DFT results

Calculations on K3Ag3Bi2 (space group R-3m) with r2SCAN yield a magnetization M of 0.0 μB/atom.
Calculations on Mg1 S6 Zn5 (space group C222) (-3% [001] uniaxial strain) with PBEsol yield an electron effective mass m* of 0.18 m_e.
With HSE06, we obtain for the O 1s level in Rh2O3(II)-type Al<sub>2</sub>O<sub>3</sub> a VBM-referenced binding energy (BE) of 527.19 eV.
Calculations on MnP-type FeAs (space group Pnma) with r2SCAN yield a σ<sub>abs</sub>/V for a small spherical nanoparticle in water at λ = 400–700 nm of 11 μm²/μm³ and a σ<sub>abs</sub>/V for a small spherical nanoparticle in water at λ = 700–1350 nm of 3.3 μm²/μm³.
Calculations on Ca4 Co1 Mg3 S8 (space group Fmm2) with PBEsol+DMFT yield a highest long-lived on-site d-electron moment in the paramagnetic (PM) phase of 2.790 μ_B and a highest instantaneous on-site magnetic moment of the d electrons of 2.835 μ_B.
With r2SCAN, we obtain for wurtzite SiC a calculated bandgap energy of 2.7 eV. As measured, it has a band gap of 3.2 eV (2H).
Calculations on interstitial In in ScInTe3 (space group Cmc21) with r2SCAN+rVV10 with HSE06 band edges (remark: further charges may be stable) yield a zero-phonon line for electron capture in charge state +2 of 0.95 eV, a relaxation energy for electron capture in charge state +2 of 0.13 eV, an average phonon energy for electron capture in charge state +2 of 17 meV, a Huang–Rhys factor (lower bound) for electron capture in the +2 charge state of 7.5, a classical barrier height E<sub>b</sub> for radiationless electron capture at defect charge +2 of 1.32 eV and a luminescence peak if a centre of charge +2 captures an electron radiatively of 0.82 eV.
With r2SCAN, we obtain for Al2 Ca1 Ga2 Mg1 (space group P-3m1) an EFG tensor eigenvalue V<sub>zz</sub> for Ca of -0.54 ×10²¹ V/m², an electric field gradient asymmetry η at the calcium nucleus of 0.00, a Ca quadrupolar coupling magnitude of 0.531 MHz, a frequency of the uppermost Ca NQR line of 0.114 MHz, an EFG tensor eigenvalue V<sub>zz</sub> for Mg of -0.13 ×10²¹ V/m² and an electric field gradient asymmetry η at the magnesium nucleus of 0.00.
With PBEsol, we obtain for CoNiCu4Al4 (space group Cm) an average DOS within approximately ±0.2 eV of the Fermi level of 0.543 states/eV per atom.
Calculations on Ac2 O3 (space group P-3m1) with HSE06 (remark: doubtful) yield a harmonic mean of the directional hole effective masses of 1.323 m_e.
Calculations on C2 Ga1 Hf4 Zn1 (space group P-6m2) with SevenNet-0 (machine-learned potential) yield a minimum optical phonon frequency ω<sub>min</sub> at the Γ point (imaginary modes negative) of 34.86 cm-1.
Calculations on Ca1 Fe1 O5 Ta1 (space group C2/c) with r2SCAN+U yield a convex hull distance ΔE<sub>hull</sub> of 47 meV/atom, a volumetric mass density of 5.60 g cm⁻³ and a ΔE<sub>f</sub> with SOC of -2.836 eV atom⁻¹.
Calculations on Ca1 Pt4 Si4 Y1 (space group P4mm) with r2SCAN yield a resistivity–mean free path product along the worst axis of 58.8 ×10⁻¹⁶ Ω m².
Calculations on La2NiTiO6 (space group P21/c) with HSE06 yield a calculated bandgap energy of 4.5 eV.
With r2SCAN+U, we obtain for O4 Si1 V2 (space group Fd-3m) (at T = 300 K) a median mean free path of heat carriers of 89 nm, a median group speed of heat-conducting phonon modes of 4.4 km/s and a median relaxation time τ of the heat carriers of 20 ps.
Calculations on Ba1 Bi2 Mn2 (space group I4/mmm) (under 1 GPa) with MACE-MPA-0 (machine-learned potential) yield a volume of 27 Å3/atom.
With HSE06, we obtain for In2 Se4 Te1 (space group I4/m) a calculated smallest valence-to-conduction band separation at the same k-point of 2.21 eV.
Calculations on the (11-1) facet of celsian (BaAl<sub>2</sub>Si<sub>2</sub>O<sub>8</sub>) (AlSi-terminated, with 2 O beneath) with r2SCAN yield a calculated surface electronic gap of 3.64 eV.
Calculations on LiOH(001) (P4/nmm) on top of Si(100) (Fd-3m) with r2SCAN+rVV10 yield a work of interfacial separation of 0.203 J m⁻², a minimum atom–atom distance between film and substrate of 2.48 Å and an interfacial dipole of -0.780 eV.
Calculations on Ge2 Se3 (space group P-31m) with optB86b-vdW yield a magnetization M of 0.0 μB/atom.
Calculations on BaSb<sub>2</sub>O<sub>6</sub>(10-12) (P-31m) on top of Si(100) (Fd-3m) with r2SCAN+rVV10 yield a work of interfacial separation of 2.29 J m⁻², a minimum atom–atom distance between film and substrate of 1.65 Å and an interfacial dipole of -0.21 eV.
With HSE06, we obtain for Cs1 F1 Hf1 Se2 (space group P2<sub>1</sub>/m) a calculated bandgap energy of 2.2 eV.
With r2SCAN, we obtain for Ga2 Ni3 Pt1 (space group Cmmm) an interband contribution to ε<sub>2</sub> at 0.5 eV of 60, an interband contribution to ε<sub>2</sub> at 0.75 eV of 48, an interband contribution to ε<sub>2</sub> at 1 eV of 45, an interband contribution to ε<sub>2</sub> at 1.25 eV of 44, an interband contribution to ε<sub>2</sub> at 1.5 eV of 34 and an interband contribution to ε<sub>2</sub> at 2 eV of 20.
Calculations on RuZn8 (space group I4/mmm) with r2SCAN yield a Bader partial charge averaged over Ru sites of -0.58 e and a Bader partial charge averaged over Zn sites of 0.07 e.
Calculations on the B<sub>C</sub> defect in C3 Sc4 (space group I-43d) with r2SCAN with HSE06 band edges yield an acceptor ionization energy (0/−1) of 0.00 eV and an acceptor level (0/−1) below E<sub>c</sub> of 1.01 eV.
With r2SCAN+rVV10, we obtain for Ac1 Bi1 O1 Se2 (space group P4/nmm) a volume of 26 Å3/atom.
With r2SCAN+rVV10, we obtain for AgSbTeSe (space group Cm) a Bader partial charge averaged over Ag sites of 0.33 e, a Bader partial charge averaged over Sb sites of 0.68 e, a Bader partial charge averaged over Te sites of -0.35 e and a Bader partial charge averaged over Se sites of -0.66 e.
With r2SCAN+rVV10, we obtain for C15H16BrNO5 (space group P-1) a volume of 10 Å3/atom.
Calculations on Ba2MgPt3Ge4 (space group P-4m2) with r2SCAN yield a 450 nm reflectance of 38 %, a 550 nm reflectance of 49 %, a 633 nm reflectance of 55 % and a 650 nm reflectance of 55 %.
With r2SCAN, we obtain for La1 Mg1 Sn2 (space group I-42m) a plasma frequency of 1.69 eV, a root mean square (RMS) electron velocity on the Fermi surface of 4.41 ×10⁵ m/s, a figure of merit ρ<sub>0λ</sub> of 79.1 ×10⁻¹⁶ Ω m², a lowest Drude plasma frequency of 1.42 eV, a largest principal plasma frequency of 1.80 eV and a resistivity scaling figure of merit ρλ for the best axis of 71.2 ×10⁻¹⁶ Ω m².
With HSE06, we obtain for the (10-12) facet of In1 La1 O6 W1 (space group P-31c) (O-terminated, with 2 O beneath, from the bulk band edges) a surface electron affinity (EA) of 3.8 eV.
Calculations on α-BaZn2As2 (space group Pnma) with the study of doping limits (r2SCAN, against HSE06's band edges) yield an n-type doping limit below the CBM of 0.003 eV and an E<sub>pin</sub>(p-type) − E<sub>VBM</sub> of -0.90 eV.